Formula  Space group  Functional  Result
BiSrSb  P21/m, monoclinic  r2SCAN+rVV10  rigidity modulus 18.5 GPa; Young's modulus 47.2 GPa; Poisson's ratio 0.27; crystallographic density Dx 7.03 g/cm3; bulk modulus B 33.7 GPa; A^U 0.90
AuPd2Na3Se4  Cm, monoclinic  DFT (r2SCAN)  rigidity modulus 8 GPa; Young's modulus 21 GPa